formula & space group & theory & result \\
\hline
Al3As2P & I-4m2, #119 & PET-OMat-S (machine-learned potential) & conventional cell volume (Z = 2) 271.3 Å³ \\
Pd-Au compound Pd5Au & P4/mmm, #123 & HSE03 & unit cell volume (Z = 1) 92.29 Å³; volume per atom 15.38 Å³ \\
scandium lutetium oxide (ScLuO3) & R32, #155 & MACE-MPA-0 (machine-learned potential) & volume of the conventional unit cell (hexagonal axes, Z = 6) 383.4 Å³ \\
potassium nickel phosphide (K3Ni2P2) & C2/m, #12 & PBEsol & cell volume (Z = 2) 325.8 Å³ \\
Nb-Mo-Ag-Al compound NbMoAgAl5 & Pmm2, #25 & r2SCAN+SOC & cell volume V 125.0 Å³; number of formula units Z 1 \\
MgNOSc & Pbcm, #57 & PBEsol & volume of the unit cell 195.8 Å³; number of atoms in the cell 16; volume per atom 12.23 Å³ \\
FNa2S2Y & Cmmm, #65 & SevenNet-0 (machine-learned potential) & volume of the conventional unit cell 262.9 Å³; number of formula units Z 2; volume per atom 21.90 Å³ \\
sodium lithium aluminum telluride (NaLiAl2Te4) & I-42m, #121 & HSEsol & conventional cell volume 500.0 Å³; number of formula units Z 2 \\
cubic SrZrO3 & Pm-3m & PBEsol & cell volume (Z = 1) 71.36 Å³; volume per atom 14.27 Å³ \\
Ta4CoBe & I422 & r2SCAN & volume of the conventional unit cell 179.9 Å³; number of formula units Z 2; volume per atom 14.99 Å³ \\
Y2Ni3SnGe4 & P-4m2 & PBEsol & unit cell volume 169.2 Å³; number of atoms in the cell 10 \\
Sc-W-Mo compound ScW2Mo & P3m1, #156 & r2SCAN & conventional cell volume (12 atoms) 214.0 Å³ \\
BGe2PRu8 & I4mm, #107 & r2SCAN & conventional cell volume 327.7 Å³; number of formula units Z 2 \\
PdAuIn2 & P-3m1 & TM & cell volume 83.36 Å³; number of formula units Z 1 \\
manganese iron aluminum boride (MnFe3AlB4) & P4_2mc, #105 & r2SCAN & volume of the conventional unit cell 157.0 Å³; number of atoms in the cell 18; volume per atom 8.720 Å³ \\
Ta3WSTe7 & Cm & rev-vdW-DF2 & unit cell volume (24 atoms) 612.8 Å³ \\